When monoclinic Ho2O2(SO4) (space group C2/c) is calculated with r2SCAN, harmonic, the max. phonon freq. (r2SCAN) is 1244 cm⁻¹, the minimum r2SCAN phonon frequency at cell-doubling zone-boundary points (negative if imaginary) is 47 cm⁻¹ and the ratio of the frequencies just above and just below the lowest phonon gap in r2SCAN (1 for a gapless spectrum) is 1.18.